| Compound | Space group | Functional | Remark | Result |
|---|---|---|---|---|
| MgHgTe2 | P-4m2 | LDA | - | conventional cell volume 132.1 Å³; number of formula units Z 1; volume per atom 33.02 Å³ |
| Ag3Al | Pm-3m | r2SCAN | - | conventional cell volume (Z = 1) 66.60 Å³ |
| Ta2W2Co | I4/mmm | EAM (force field) | not the ground state | conventional cell volume (Z = 2) 156.7 Å³; volume per atom 15.67 Å³ |
| GaAl4Se4S4 | F-43m | r2SCAN+rVV10 | - | conventional cell volume (52 atoms) 1071 Å³; volume per atom 20.60 Å³ |
| Cs2(NO2)(NO3) | Ima2 | r2SCAN+rVV10 | - | conventional cell volume (Z = 4) 661.7 Å³; volume per atom 18.38 Å³ |
| YAuZn2Ge | I4mm | vdW-DF-C09 | - | conventional cell volume (10 atoms) 184.1 Å³ |
| ZnCdSeTe | Pmm2 | Stillinger-Weber (force field) | - | conventional cell volume (12 atoms) 336.1 Å³; volume per atom 28.01 Å³ |
| Sc3Ir2Tl | P4/mmm | PBEsol | - | conventional cell volume 110.6 Å³; number of atoms in the cell 6 |
| Sb4Se5S | Cm | PBE+D3(BJ) | - | conventional cell volume 516.9 Å³; number of formula units Z 2 |
| IrSbP | P2_1/c | HSE06 | - | conventional cell volume (12 atoms) 219.8 Å³ |
| RuNiCuAl | P4mm | WC | - | conventional cell volume (4 atoms) 48.71 Å³ |
| AgNi3Cu3Al | R3m | r2SCAN | - | conventional cell volume (hexagonal axes, Z = 3) 288.1 Å³; volume per atom 12.00 Å³ |
| HgGaSbTe | R3m | MACE-MPA-0 (machine-learned potential) | - | conventional cell volume (hexagonal axes) 399.1 Å³; number of atoms in the cell 12 |
| Cr3W | Fm-3m | PET-OMAD-S (machine-learned potential) | - | conventional cell volume 198.0 Å³; number of atoms in the cell 16 |
| MgPd5Al4 | P4/mmm | r2SCAN | - | conventional cell volume 145.4 Å³; number of formula units Z 1 |
| FeCoPd | P3m1 | MACE-MPA-0 (machine-learned potential) | - | conventional cell volume (Z = 1) 39.25 Å³ |
| Ag2CuVO4 | I-4 | r2SCAN+rVV10 | - | conventional cell volume 214.7 Å³; number of formula units Z 2 |
| In5GaN6 | Pmm2 | GFN1-xTB (tight binding) | - | conventional cell volume (Z = 1) 197.9 Å³ |
| IrGa | P2_1/c | HSE12s | - | conventional cell volume (8 atoms) 112.3 Å³ |
| AuPd | Pmmn | MACE-MPA-0 (machine-learned potential) | - | conventional cell volume (Z = 2) 66.82 Å³ |
| LiTl2 | I4/mmm | r2SCAN | - | conventional cell volume 144.6 Å³; number of formula units Z 2 |
| Be2ZnH6 | Ibam | r2SCAN | - | conventional cell volume 319.3 Å³; number of formula units Z 4 |
| KAuS | Pnma | PBEsol | - | conventional cell volume (12 atoms) 366.8 Å³; volume per atom 30.57 Å³ |
| AcTcO3 | R-3c | r2SCAN | - | conventional cell volume (hexagonal axes) 397.5 Å³; number of formula units Z 6 |